tetragonal Ca1 Cd1 Y1 Zn1 (P4mm); DFT-LDA; cell volume (Z = 1): 92.73 Å³; volume per atom: 23.18 Å³